We ran r2SCAN on RuCrSr2O6 [P4/mmm] and found that its calculated density is 6.01 g/cm^3, its decomposition energy (negative if stable) is 48 meV per atom, its cohesive energy is 5.42 eV atom⁻¹ and its DOS at the Fermi level is 0.25 per eV per atom.

We ran r²SCAN+rVV10 on Han purple (BaCuSi2O6) [I4/mmm] and found that its calculated density is 4.29 g/cm^3, its decomposition energy (negative if stable) is 6 meV per atom and its cohesive energy is 6.04 eV atom⁻¹.

We ran r2SCAN on Os2RuNb3Ge3 [Ima2] and found that its calculated density is 11.64 g/cm^3, its cohesive energy is 6.31 eV atom⁻¹ and its DOS at the Fermi level is 0.53 per eV per atom.

When CaNaSb [Pnma] is calculated with r2SCAN, the calculated density is 3.25 g/cm^3 and the cohesive energy is 2.83 eV atom⁻¹.